Simulation summary

crystal & space group & system & method & remark & result & experiment \\
\hline
ScZr2Ir2 & Cmcm & - & r2SCAN meta-GGA & - & volume per atom 18 Å³ per atom & - \\
Y2Co3Ga9 & Cmcm & - & r2SCAN meta-GGA & - & average Y Bader charge 1.58 e; average Co Bader charge -0.56 e; average Ga Bader charge -0.16 e & - \\
Ti3Rh2IrGa3 & P-62m & - & r2SCAN meta-GGA & - & volume per atom 15 Å³ per atom & - \\
Sr3RhC4 & C2/m & - & r2SCAN meta-GGA & - & 400–700 nm absorption cross section per volume of a sphere in water in the small-particle limit 15 μm²/μm³; 700–1350 nm absorption cross section per volume of a sphere in water in the small-particle limit 8.9 μm²/μm³ & - \\
Pd3Ni3In14 & R3m & - & r2SCAN meta-GGA & - & a 13.22 Å; lattice constant c 8.084 Å & - \\
PbAs2O6 & P-31m & - & r2SCAN shifted to the HSE06 gap & - & n_⊥c (λ = 589 nm) 2.03; refractive index for 589 nm light polarised parallel to the c-axis 2.06 & refractive index 2.2 (average index) \\
Sc5Ni4Si6 & Immm & (013) slab, no spin & r2SCAN meta-GGA & - & surface energy σ 1.7 J/m² & - \\
LiTlPm2S4 & Cmcm & - & r2SCAN+rVV10 & - & E(VB) − E(VB−1) 0.00 eV & - \\
Pd5Ag4 & C2/m & - & PET-OMAD-S (machine-learned potential) & - & lowest zone-centre optic mode frequency (negative when imaginary) 76.73 cm⁻¹ & - \\
cubic Mg2Si & - & on the r2SCAN structure & G0W0 from r2SCAN & - & calculated energy gap 0.8 eV & band gap 0.77 eV (antifluorite, 0 K) \\
Y2ScP3 & I4/mmm & - & r2SCAN meta-GGA & - & average Bader volume per Y atom 14.6 Å^3; average Bader volume per Sc atom 11.4 Å^3; average Bader volume per P atom 29.8 Å^3 & - \\
LaRuSiN & P4/nmm & - & r2SCAN meta-GGA & metallic, and in good metals electrons carry most of the heat & Pugh ratio (K/G) 2.36; longitudinal speed of sound 5.94 km/s; transverse sound velocity 3.09 km/s; v_m 3.46 km/s; θ_D 404 K; κ_ph,min 1.0 W m-1 K-1 & - \\
KTlCa2Br6 & R3 & on the lattice of KTlPb2Br6 & sX-LDA & - & calculated smallest valence-to-conduction band gap at the same k-point 4.772 eV; median ħω of optical transitions 8.236 eV & - \\
alpha-MgSO4 & - & magnesium interstitial (Mg_i) & r2SCAN with HSE06 band edges & further charges may be stable & charge-state transition level (2+/0) referenced to the VBM 4.73 eV; charge-state transition level (2+/0) under the CBM 3.06 eV & - \\
LaAc2ThBi4 & P2/m & - & r2SCAN+rVV10 & - & real part of the dielectric function at 633 nm 11; ε_2 at 633 nm 10 & - \\
CaLaGa3S7 & P21 & - & r2SCAN shifted to the HSE06 gap & - & absorption threshold for vertical transitions at α = 1 μm⁻¹ 3.77 eV; calculated E_onset − E_g 0.44 eV; absorption threshold for vertical transitions at α = 10 μm⁻¹ 4.14 eV; direct absorption coefficient at 589 nm 0.00 per μm; ideal solar cell efficiency for a 0.5 μm thick absorber with direct absorption only 0.8 % & - \\
CH10AlFN2O6P2 & Cmcm & - & r2SCAN and r2SCAN+rVV10 & - & total (electronic + ionic) dielectric constant 5 & - \\
Cu2Mg(PO4)2 & P21/c & - & r2SCAN+U & - & ν (strongest IR line) 1077 cm⁻¹; band strength A of the most intense infrared absorption 2152 km/mol per formula unit; ΣI_IR/V (all modes) 53.41 km/mol per Å³; strength of the most intense infrared absorption line normalised to the summed strength of all lines 26 %; maximum zone-center phonon frequency without the nonanalytic correction 1129 cm⁻¹ & - \\
W2Ru5AlB2 & P4/mbm & - & r2SCAN meta-GGA & - & 400–700 nm absorption cross section per volume of a sphere in water in the small-particle limit 8.5 μm²/μm³; 700–1350 nm absorption cross section per volume of a sphere in water in the small-particle limit 2.5 μm²/μm³ & - \\
Sr2Zn3Al2 & C2/m & - & r2SCAN meta-GGA & - & Zn 3d electron count per atom (filled states) 10; occupied Zn 3d band center relative to the Fermi level -7.54 eV; Al 3p electron count per atom (filled states) 3.3; occupied Al 3p band center relative to the Fermi level -2.40 eV & - \\
Pt3Pd & I4/mmm & -1.5% biaxial strain in the (001) plane & AM05 & - & volume per atom 15 Å³ per atom & - \\
BaCr2(P2O7)2 & P-1 & (01-1) slab, terminated by O (out of CrO), with Cr (out of CrO) and O beneath & r2SCAN+U & - & outward relaxation of surface O atoms relative to the slab center -0.04 Å & - \\
AlAs & - & oxygen incorporated on the arsenic sublattice (O_As) & r2SCAN with HSE06 band edges & - & full width at half maximum of the emission band at room temperature for electron capture at charge +1 0.43 eV & - \\
C9H7Cl2NO & P-1 & - & r2SCAN+rVV10 & - & formation energy -0.2 eV/atom & - \\